formula & space group & case & functional & result \\
\hline
manganese rhodium arsenide (MnRhAs) & P4/nmm & - & DFT (r2SCAN) & mass density 8.37 g/cc; cohesive energy E$_{c}$ 4.31 eV per atom; density of states at the Fermi energy 0.457 per eV per atom \\
strontium iron oxide (Sr$_{2}$FeO$_{4}$) & - & thin (001)-oriented layer, ~12 Å thick, indexed on the ordered crystal's axes & DFT (PBEsol) & maximum site-projected spin moment 2.754 Bohr magnetons \\